Q: What does r2SCAN+rVV10 give for TlPSeS2 (Immm)?
A: The electron mass (along a) is 0.60 m_e, the electron mass (along c) is 0.74 m_e and the electron mass (along b) is 1.1 m_e.

Task: estimate the hybrid DFT (HSE06) result for Ca on Hf's site next to Y on Hf's site in monoclinic HfO2 (P21/c) (remark: shallow levels aren't counted).
Answer: lowest stable charge -3 e

Q: What does r2SCAN+U give for MgCoGaO4 (P4122) (evaluated at temperature T = 600 K)?
A: The lattice thermal conductivity (a) is 21 W/(m K), the lattice thermal conductivity (b) is 21 W/(m K) and the lattice thermal conductivity (c) is 23 W/(m K).

Q: What does DFT (r2SCAN) give for Ti5Ru3 (P4/mmm)?
A: The states at the Fermi level is 0.65 per eV per atom.

Q: What does r2SCAN+rVV10 give for CdUBr6 (C2/m)?
A: The mean electron mass is 12.00 electron masses.

Task: estimate the r2SCAN+rVV10 result for TlLa2AgS4 (Cmcm).
Answer: quadrupole coupling size (La) 15.3 MHz and highest NQR line (La) 3.17 MHz

Q: What does r2SCAN with spin–orbit coupling give for electrons in NaPrTiO4 (P4/nmm)?
A: The Seebeck coefficient at 300 K (doping 1e+18 per cm³) is -566 μV/K, the Seebeck coefficient at 300 K (doping 1e+19 per cm³) is -368 μV/K, the Seebeck coefficient at 300 K (doping 1e+20 per cm³) is -171 μV/K and the Seebeck coefficient at 300 K (doping 1e+21 per cm³) is -28 μV/K.

Q: What does r2SCAN+rVV10 give for Pb5H2Cl12 (P-1)?
A: The volume is 26.1 Å³ per atom.

Q: What does r2SCAN with spin–orbit coupling give for P3BrCl14 (I4/m)?
A: The valence spin splitting is 0.00 meV, the valence spin splitting coefficient α is 0.00 eV Å, the conduction spin splitting is 0.00 meV and the conduction spin splitting coefficient α is 0.00 eV Å.

Task: estimate the DFT (r2SCAN) result for Ba3Cu11 (Immm).
Answer: states at the Fermi level per eV per atom of its element (Ba 5d) 0.65 and states at the Fermi level per eV per atom of its element (Cu 3d) 0.087

Task: estimate the DFT (r2SCAN) result for BaPdCuAl (R3m).
Answer: plasma frequency 5.17 eV, rms Fermi velocity 6.10 ×10⁵ m/s, resistivity times mean free path 13.0 ×10⁻¹⁶ Ω m², lowest plasma frequency 2.28 eV, highest plasma frequency 6.13 eV and resistivity times mean free path along best axis 9.72 ×10⁻¹⁶ Ω m²

Q: What does DFT (r2SCAN) give for marcasite-type NiSe2 (Pnnm)?
A: The highest phonon frequency is 264 cm-1, the mean phonon frequency is 160 cm-1, the Debye temperature of the mean phonon frequency is 308 K, the widest phonon gap is 20 cm-1, the zero point energy is 29.8 meV/atom and the isochoric specific heat at 298 K is 0.327 J/(g K).
In the lab, NiSe2 (Pa-3) shows a Debye temperature of 297 K (calorimetric, near 0 K, from T^3 law).

Q: What does r2SCAN+rVV10 give for PtGeSe3 (C2/m) (remark: without LO-TO splitting)?
A: The top optical phonon is 310 cm⁻¹.

Q: What does r2SCAN+U+rVV10 give for ordered VI0.5Cl2.5 (P1)?
A: The mean Bader charge (V) is 1.70 e, the mean Bader charge (I) is -0.38 e and the mean Bader charge (Cl) is -0.60 e.

Q: What does DFT (PBEsol) give for La2PTe (Pmmn)?
A: The bulk modulus is 69 GPa.

Task: estimate the DFT (r2SCAN) result for NiAuIn (Imma).
Answer: density of states within about 0.2 eV of the Fermi level 0.439 states/eV per atom, Drude plasma energy (mean over directions) 3.200 eV and resistivity times mean free path, ρλ (mean over directions) 23.39 10⁻¹⁶ Ω m²

Task: estimate the hybrid DFT (HSE06) result for Na2AgPO4 (I-42m).
Answer: calculated band gap 3.37 eV

Task: estimate the r2SCAN with HSE06 band edges result for the Ni(Sc) defect in Y3ScO6 (Cmc21) (at the allowed chemical potentials that minimize its formation energy).
Answer: formation energy with Fermi level at valence band top (charge -3) 10.92 eV

Task: estimate the DFT (r2SCAN) result for VW5Mo6 (Immm).
Answer: interband ε2 (3 eV) 24 and interband ε2 (5 eV) 25

Q: What does r2SCAN+rVV10 give for Ba2CePaS6 (P21/c)?
A: The calculated least direct gap is 0.38 eV and the calculated band gap with spin-orbit coupling is 0.18 eV.

Task: estimate the DFT (r2SCAN) result for PbPuO5 (C2/c).
Answer: effective density of valence states at 300 K 1.6e+20 per cm³, distance to the next valence band of its spin 0.00 eV and distance to the valence top of the other spin 0.03 eV

Task: estimate the DFT (r2SCAN) result for Ba3Sc2AmO9 (P-3m1).
Answer: electron mass (in the ab plane) 7.7 m_e and electron mass (along c) 12 m_e

Task: estimate the DFT (r2SCAN) result for S_Ge or S_Si substitutional defect at the C49-TiSi2(010)/Si0.5Ge0.5(001) interface (1.62×10¹⁴ atoms/cm²) (remark: a nearly equal site gives another shift; a lone dopant may differ; an idealized interface; this method failed its lab check).
Answer: energy relative to the main interface site (in place of Si, in the interior of C49-TiSi2) 2.52 eV

Q: What does r2SCAN+U give for CuMn3O4 (Cmmm)?
A: The bulk modulus is 150 GPa.

Task: estimate the r2SCAN+rVV10 result for RbNbBr3Cl3 (R3m).
Answer: quadrupole coupling size (Nb) 0.733 MHz, highest NQR line (Nb) 0.122 MHz, field gradient Vzz (Br) 17.1 ×10²¹ V/m², field gradient's asymmetry (Br) 0.34, quadrupole coupling size (Br) 128 MHz and highest NQR line (Br) 65.2 MHz

Task: estimate the DD-RSH-CAM result for the In(Cd) defect in Cu2CdGeTe2Se2 (C2).
Answer: transition level above valence band (+1/0) 1.06 eV and transition level below conduction band (+1/0) 0.00 eV

Q: What does DFT (r2SCAN) give for Nb6MoRh (Cmmm)?
A: The electron-phonon coupling constant λ is 0.316 and the electrons' mean free path at 300 K is 9.826 nm.

Task: estimate the r2SCAN with spin–orbit coupling result for holes in InSbSe4 (P2/m) (remark: The undoped crystal's own electrons and holes change the coefficient by 10 μV/K or more up to 10²⁰ per cm³ at 300 K, up to 10²¹ at 600 K and up to 10²¹ at 900 K, and the second set's often at heavier doping and lower temperature too. Those values, of which some even have their sign reversed, hang on the overlap, and on giving electrons and holes the same relaxation time. r2SCAN can close a real gap. HSE06 gives these bands a gap of 0.11 eV).
Answer: Seebeck coefficient at 300 K (doping 1e+18 per cm³) 8 μV/K, Seebeck coefficient at 300 K (doping 1e+19 per cm³) 9 μV/K, Seebeck coefficient at 300 K (doping 1e+20 per cm³) 17 μV/K and Seebeck coefficient at 300 K (doping 1e+21 per cm³) 49 μV/K

Task: estimate the r2SCAN+U+rVV10 result for CuMn3O8 (R-3m).
Answer: energy of formation -1.38 eV per atom

Q: What does DFT (r2SCAN) give for spinel ZnTi2O4 (remark: doubtful: the cells may be in different spin or electronic states, so their differences needn't come from the stated change)?
A: The energy of formation is -2.75 eV per atom.

Q: What does DFT (PBEsol) give for the neutral Ir(i) defect in Sr2IrGe (Amm2) (32-site supercell)?
A: The largest shift of a host atom is 0.595 Å.

Task: estimate the DFT (r2SCAN) result for LaPd8Au4 (I4/mmm).
Answer: unscreened plasma energy of free electrons 3.55 eV, least unscreened plasma energy over polarisations 3.30 eV, lowest plasmon 7.32 eV, plasmonic quality −ε1/ε2 at 633 nm 0.03, sunlight absorbed by an opaque piece 40 % and daylight through a 10 nm film 23 %